Calculated properties

Task: estimate the AM05 result for tetragonal Cs4OI2 [#139].
Answer: unit cell volume (14 atoms) 669.7 Å³

Q: What does PBE give for TaNbTe5 [Pm]?
A: The unit cell volume (Z = 1) is 252.8 Å³.

Q: What does r²SCAN give for Zr2NiCu [P21/m]?
A: The unit cell volume is 136.1 Å³ and the number of formula units Z is 2.

Task: estimate the r²SCAN result for tetragonal Sr3Au2O4 [#137].
Answer: unit cell volume (Z = 8) 1336 Å³

Task: estimate the PET-OMat-S (machine-learned potential) result for orthorhombic InGaAl2N3P [#46].
Answer: unit cell volume 459.7 Å³ and number of atoms in the cell 32

Q: What does MACE-MPA-0 (machine-learned potential) give for InGaNAs [R3m]?
A: The unit cell volume (hexagonal axes, Z = 3) is 233.9 Å³.

Task: estimate the r²SCAN result for tetragonal ScMg4Pt5 [#123].
Answer: unit cell volume (Z = 1) 159.7 Å³ and volume per atom 15.97 Å³

Task: estimate the SevenNet-l3i5 (machine-learned potential) result for rhombohedral Pb4GeS4Se [#160].
Answer: unit cell volume (hexagonal axes) 788.8 Å³ and number of formula units Z 3